- KSrBi intermetallic [#216]: PET-OMat-S (machine-learned potential) bulk elastic modulus 19 GPa
- Ba3CaS4 [P4/mmm]: PET-OMAD-S+D3(BJ) (machine-learned potential) bulk elastic modulus 51 GPa
- LiSrAs [P63/mmc]: DFT (PBEsol) bulk elastic modulus 43 GPa
- ZrNbSi2As2 [#99]: DFT (r2SCAN) bulk elastic modulus 143 GPa
- Ba4ZnGa intermetallic [#123]: r2SCAN+rVV10 bulk elastic modulus 16 GPa
- hafnium iron platinum antimonide (Hf2FePtSb2) [#122]: DFT (r2SCAN) bulk elastic modulus 153 GPa
- ZrPt6Ga intermetallic [#123]: DFT (r2SCAN) bulk elastic modulus 237 GPa
- titanium oxide (Ti6O) [#163]: DFT (r2SCAN) bulk elastic modulus 141 GPa
- Th2NbB6C3 [#191]: DFT (PBEsol) bulk elastic modulus 224 GPa
- hexagonal Dy(OH)3 [P63/m]: DFT (r2SCAN) bulk elastic modulus 86 GPa
- Al3Te2Se2 [C2/m]: DFT (PBEsol) bulk elastic modulus 53 GPa
- francium potassium yttrium chloride (Fr2KYCl6) [#225]: LDA+SOC bulk elastic modulus 24 GPa